First-principles data

With r2SCAN+rVV10 with HSE06 band edges, we obtain for the Br$_{\mathrm{Te}}$ defect in t-tellurium a charge-state transition level (1+/0) referenced to the VBM of 0.45 eV, a charge-state transition level (1+/0) under the CBM of 0.15 eV, a charge-state transition level (0/1-) referenced to the VBM of 0.50 eV and a charge-state transition level (0/1-) under the CBM of 0.10 eV.

Calculations on FrNa$_{2}$AsS$_{4}$ (space group I-42m) (+0.75% equibiaxial strain in (100)) with GGA-PBEsol yield a strain energy of 0.360 meV per atom and a mean in-plane stress (negative in compression) of 0.276 GPa.

With r2SCAN+rVV10, we obtain for amorphous Y70Al11Zr10Hf9 oxide (remark: a learned potential made the glass) a dens. of 5.43 g/cm^3.

Calculations on In$_{3}$GaO$_{6}$ (space group Cmc2$_{1}$) with r²SCAN (remark: signs depend on the cell's orientation) yield an ionic contribution to the electro-optic coefficient r$_{13}$ of -2.18 pm/V, an ionic contribution to the electro-optic coefficient r$_{23}$ of -2.23 pm/V, an ionic contribution to the electro-optic coefficient r$_{33}$ of -1.53 pm/V, an ionic contribution to the electro-optic coefficient r$_{42}$ of -0.60 pm/V and an ionic contribution to the electro-optic coefficient r$_{51}$ of -0.26 pm/V.

With r²SCAN, we obtain for Ca$_{3}$Pd$_{3}$Pt (space group Cmcm) an atomic volume of 21.8 Å^3/atom.

Calculations on FeV$_{2}$O$_{4}$ (space group Fd-3m) with HISS yield a highest spin magnetic moment among all atomic sites of 3.495 μB.

Calculations on LiBeSb (space group P63mc) with HSE06 + SOC yield a S$_{undoped}$(900 K) of -50 μV K⁻¹.

Calculations on CeIr2B2C (space group I4/mmm) with r²SCAN yield an elastic stiffness C11 of 352 GPa, an elastic stiffness C12 of 185 GPa, an elastic stiffness C13 of 179 GPa, an elastic stiffness C33 of 353 GPa, an elastic stiffness C44 of 49.6 GPa and an elastic stiffness C66 of 166 GPa.